Computed values

Formula; Space group; Method; Remark; Result; expt.
AgP2; C2/m; r2SCAN meta-GGA; -; "energy above the ground-state hull 84 meV/atom; cohesion energy 3.18 eV per atom; N(E_F) 0.05 per eV per atom; γ_bare 0.36 mJ/(mol K²); density 5.15 g/cm3"; AgP2 (P21/c): density = 5.01 g/cm³
Ru2NbZr; Fm-3m; PBEsol+DMFT; -; electronic specific heat coefficient 8.752 mJ/(mol K²); -
glassy SiO2-ZnO (37 mol% ZnO, balance SiO2); -; r2SCAN+rVV10; a learned potential made the glass; "lattice vibrational entropy at 300 K 2.07 k_B per atom; energy of zero-point motion 91.3 meV/atom"; -
LuSF; R-3m; r2SCAN meta-GGA; -; "vibrational entropy at 50 K 9.0 J/(mol K); vibrational entropy at 100 K 27.9 J/(mol K); vibrational entropy at 200 K 62.4 J/(mol K); vibrational entropy at 298 K 87.6 J/(mol K); vibrational entropy at 600 K 136.8 J/(mol K); vibrational entropy at 1000 K 174.3 J/(mol K)"; -
Ir2RhLa6; C2/c; r2SCAN meta-GGA; -; "energy above the ground-state hull 29 meV/atom; cohesion energy 5.44 eV per atom; N(E_F) 0.75 per eV per atom; γ_bare 15.84 mJ/(mol K²); density 7.34 g/cm3; ΔH_f (incl. SOC) -0.614 eV per atom"; -
FeB-type ZrSi; -; r2SCAN meta-GGA; -; "constant-volume heat capacity at 50 K 5.6 J/(mol K); constant-volume heat capacity at 100 K 20.6 J/(mol K); constant-volume heat capacity at 200 K 37.6 J/(mol K); constant-volume heat capacity at 298 K 43.6 J/(mol K); constant-volume heat capacity at 600 K 48.2 J/(mol K); constant-volume heat capacity at 1000 K 49.2 J/(mol K)"; -
non-crystalline (Nb2O5)0.408(SiO2)0.493(TiO2)0.099; -; r2SCAN+rVV10; a learned potential made the glass; "lattice vibrational entropy at 300 K 2.13 k_B per atom; energy of zero-point motion 82.7 meV/atom"; -
Rh2CrGe; P4/mmm; r2SCAN meta-GGA; -; "energy above the ground-state hull 86 meV/atom; cohesion energy 4.92 eV per atom; N(E_F) 0.55 per eV per atom; γ_bare 5.20 mJ/(mol K²); density 9.91 g/cm3"; -